Simulation summary

According to r²SCAN+rVV10, Ag₂WSe₄ (I4̄) has a volume of the conventional unit cell (14 atoms) of 358.3 Å³. At the r2SCAN meta-GGA level, K2ZrO2(O2) (Cmcm) shows a cell volume (Z = 8) of 926.2 Å³. According to PET-MAD (a learned potential that was trained on r²SCAN), at its own relaxed structure and not DFT's, InBr3 (C2/m) has a unit cell volume of 522.9 Å³ and a number of atoms in the cell of 16. At the GGA-PBEsol level, CaZn₃O₄ (P4̄3m) shows a unit cell volume of 103.2 Å³ and a number of formula units Z of 1. According to r2SCAN meta-GGA, K₆MgBr₈ (Fm3̄m) has a cell volume V (Z = 4) of 2210 Å³. According to r2SCAN meta-GGA, Mn₆AlSi (P4/mmm) has a unit cell volume of 101.4 Å³ and a number of atoms in the cell of 8. At the MACE-MPA-0 (machine-learned potential) level, LaGaPb (P63/mmc) shows a cell volume (Z = 2) of 171.9 Å³ and a volume per atom of 28.65 Å³. According to r2SCAN meta-GGA, HfTiPd₆ (P6₃/mmc) has a volume of the unit cell of 244.8 Å³ and a number of formula units Z of 2.